compound & symmetry & method & result \\
\hline
tetragonal titanium tantalum oxide (TiTaO4) & I-4m2 & GGA-PBE & conventional cell volume 152.2 Å³; number of atoms in the cell 12; volume per atom 12.69 Å³ \\
orthorhombic rubidium lithium calcium chloride (Rb2LiCaCl5) & Cmc21 & r²SCAN+rVV10 & conventional cell volume (Z = 4) 1004 Å³; volume per atom 27.89 Å³ \\